orthorhombic Si4C3Ge (Pmn21) | r2SCAN+D3(BJ) | unit cell volume (Z = 2) 197.8 Å³ | volume per atom 12.36 Å³
CdSnAsSb (I212121) | PBEsol | unit cell volume (Z = 4) 496.8 Å³
hexagonal K3Sb7 (P63mc) | r2SCAN | unit cell volume 1074 Å³ | number of atoms in the cell 20 | volume per atom 53.68 Å³
orthorhombic SnCr2O4 (Ama2) | PBE+U | unit cell volume 470.1 Å³ | number of formula units Z 4 | volume per atom 16.79 Å³